Calculated properties

tetragonal RbTl2MnCl5 [No. 140] | r²SCAN+U+rVV10 | theoretical least direct gap 3.50 eV | theoretical band gap with spin-orbit coupling 3.26 eV
tetragonal MgInAlTe4 [No. 82], V_Mg defect | DFT-HSE06 (remark: further charges may be stable) | transition level above valence band (+2/+1) 0.05 eV | transition level below conduction band (+2/+1) 2.13 eV | transition level above valence band (+1/0) 0.29 eV | transition level below conduction band (+1/0) 1.89 eV | transition level above valence band (0/-1) 0.66 eV | transition level below conduction band (0/-1) 1.52 eV
LaMgSb2 [P4/nmm] | r²SCAN+rVV10 | shear modulus 32.1 GPa | Young's modulus 80.6 GPa | Poisson ratio 0.25 | density 6.05 g/cm³ | hydrostatic bulk modulus 54.7 GPa | universal anisotropy index 0.08
monoclinic RbTlSiSe3 [No. 12] | r²SCAN+rVV10 | theoretical least direct gap 2.46 eV | theoretical band gap with spin-orbit coupling 2.10 eV
tetragonal SrLaON [No. 123] | DFT-HSE06 | electronic permittivity 5.67 | refractive index 2.38 | birefringence 0.246 | reflectance below the gap 0.167 | electronic polarisability 10.4 Å³ per formula unit
cubic Zr4N [No. 221] | DFT-r2SCAN (remark: metallic, and in good metals electrons carry most of the heat) | bulk over shear modulus 1.88 | longitudinal sound speed 5.95 km/s | transverse sound speed 3.32 km/s | mean sound speed 3.69 km/s | Debye temperature 412 K | minimum lattice thermal conductivity 0.98 W/(m K)
monoclinic Cu2Al2TeSe3 [No. 5] | r²SCANh, of the electrons alone, at long wavelengths | birefringence 0.009 | refractive index 2.600
orthorhombic KCuAm2S4 [No. 63] | DFT-r2SCAN | sizes of spin moments (with spin-orbit coupling, Cu) 0.13 μB | sizes of spin moments (with spin-orbit coupling, Am) 5.71 μB | net spin moment (with spin-orbit coupling) 11.70 μB per formula unit
1T-TiSe2, valence-band holes | HSE06 + spin-orbit coupling | Seebeck coefficient at 600 K (doping 1e+18 per cm³) -17 μV/K | Seebeck coefficient at 600 K (doping 1e+19 per cm³) -15 μV/K | Seebeck coefficient at 600 K (doping 1e+20 per cm³) 5 μV/K | Seebeck coefficient at 600 K (doping 1e+21 per cm³) 35 μV/K
trigonal InAuCuBi [No. 156], neutral In_Bi defect, cell size N_atoms = 36 | DFT-r2SCAN | mean outward shift of the defect site's first shell of neighbours -0.056 Å | largest shift of a host atom 0.061 Å
monoclinic Mo2Ta2C3 [No. 12] | DFT-r2SCAN | density 11.74 g/cm³ | mean distance to the nearest neighbour 2.132 Å | lattice constant a 10.28 Å | lattice constant b 3.096 Å | lattice constant c 5.355 Å | β of the conventional cell 101.7 °
orthorhombic SrCa3Sn2 [No. 26] | HSE06 + spin-orbit coupling | undoped conductivity over relaxation time (300 K) 2.7e-05 ×10¹⁸ per Ω m s | undoped conductivity over relaxation time (600 K) 0.020 ×10¹⁸ per Ω m s | undoped conductivity over relaxation time (900 K) 0.23 ×10¹⁸ per Ω m s